Calculated properties

We ran PBE on B2 NiAl in Pm-3m and found that its volume of the unit cell is 24.29 Å³, its number of atoms in the cell is 2 and its volume per atom is 12.14 Å³.

We ran r²SCAN on TiMoN₂ in No. 187 and found that its unit cell volume is 38.83 Å³ and its number of formula units Z is 1.

When BaBe2ZnB2O6F2 in P-3 is calculated with HSE06, the conventional cell volume is 142.5 Å³, the number of formula units Z is 1 and the volume per atom is 10.18 Å³.

We ran PBEsol on PtPd₂NiSi₂ in No. 156 and found that its volume of the unit cell (Z = 1) is 84.69 Å³.